DFT results

crystal & symmetry & system & method & result \\
\hline
CaVSbO6 & P-31c & - & HSE06 & calculated electronic band gap 3.18 eV \\
cesium iron selenide CsFe$_2$Se$_3$ & Cmcm & at 300 kelvin & r2SCAN+rVV10 & lattice thermal conductivity κ$_L$ in the a direction 0.74 W m⁻¹ K⁻¹; LTC along the b-axis 0.49 W m⁻¹ K⁻¹; lattice thermal conductivity along the c axis 2.8 W m⁻¹ K⁻¹ \\